Simulation summary

Rh8W, (110) surface slab, about 11 Å thick ({100} on the underlying cubic axes), with Pt for the outermost Rh by r2SCAN => density of states N(E) averaged over approximately EF ± 0.2 eV 0.861 states/eV per atom
triclinic Ti4Te5 [P1] by r2SCAN+rVV10 => calculated VBM–CBM gap 0.25 eV
orthorhombic MnEuO3 [Pnma] by r2SCAN+U => calculated VBM–CBM gap 0.00 eV
Ti2Ta3 [C2/m] by PBEsol => Debye temperature ΘD from the average sound velocity 258.2 K
rhombohedral Bi2Ge3Se6 [R3m] by HSE06 with spin–orbit coupling => intrinsic S at 300 K -3 μV/K, intrinsic S at 600 K -7 μV/K, intrinsic S at 900 K -10 μV/K
V3WTe7Se [R3m] by r2SCAN+rVV10 => theoretical density 7.15 g/cc, formation energy with respect to competing phases 128 meV per atom, atomization energy per atom 3.97 eV/atom, N(EF) 0.11 per eV per atom
cubic GaTi3H [Pm-3m] by r2SCAN => mean atoms-in-molecules (AIM) charge on Ti 0.85 e, mean atoms-in-molecules (AIM) charge on Ga -1.65 e, mean atoms-in-molecules (AIM) charge on H -0.89 e
tetragonal Pt4TaCa2Si3 [P-4m2] by PET-OMat-S (machine-learned potential) => bulk modulus 131 GPa
monoclinic TcCuCa2O6 [P2_1/c] by r2SCAN+U => net magnetization 0.00 Bohr magnetons per atom
tetragonal TlBrF [P4/mbm] by r2SCAN => mean atomic volume 26.6 Å³/atom
film of Os3Fe on amorphous zirconia by r2SCAN with HSE06 band edges (remark: a learned potential made the glass; doubtful) => p-SBH 3.393 eV
R-3c tellurium trioxide (01-12)/Pm-3m thallium chloride (110) by r2SCAN+rVV10 => interface separation energy 0.971 J/m², minimum interfacial distance 2.38 Å, interfacial dipole 2.33 eV
orthorhombic Pd8Mg2Se [Immm] by r2SCAN => mean Bader atomic volume of magnesium 5.4 Å^3, mean Bader atomic volume of palladium 18.5 Å^3, mean Bader atomic volume of selenium 15.1 Å^3
Ca2I3Cl [C2/m] by r2SCAN+rVV10 => chlorine electric field gradient (Vzz) -2.80 ×10²¹ V/m², asymmetry parameter of the electric field gradient at Cl 0.40, abs(CQ) for Cl 5.54 MHz, highest-frequency Cl NQR line 2.84 MHz
rhombohedral ordered ZnSe0.25S0.75 [R3m], Al-on-Zn substitution, site 3a at 0 0 0, in the growth that favours it most by r2SCAN with HSE06 band edges => E_f(q = +1, EF = E_VBM) -1.49 eV, E_f(q = 0, EF = E_VBM) 1.20 eV, E_f(q = -1, EF = E_VBM) 4.48 eV
orthorhombic SnAg2Te3 [Fdd2] by r2SCAN+rVV10 => stiffness matrix element C44 16.6 GPa, stiffness matrix element C55 17.4 GPa, stiffness matrix element C66 7.1 GPa